Computed values

compound & space group & method & remark & result \\
\hline
GeS2 & Fdd2 & PET-MAD-S 1.6 (machine-learned potential) & doubtful: it relaxed to a cell whose proportions differ from the given one's by over 8% & volume of the conventional unit cell (Z = 24) 1933 Å³; volume per atom 26.85 Å³ \\
RaCuCdF$_{7}$ & P2$_{1}$/c & r2SCAN+U & - & volume of the conventional unit cell (Z = 4) 573.2 Å³ \\
YIrCoO$_{6}$ & P312 & GGA-PBEsol & not the ground state & volume of the conventional unit cell (Z = 1) 103.7 Å³; volume per atom 11.52 Å³ \\
Sr$_{23}$ZnZr$_{4}$O$_{32}$ & Cm & r²SCAN & - & volume of the conventional unit cell 2075 Å³; number of atoms in the cell 120; volume per atom 17.29 Å³ \\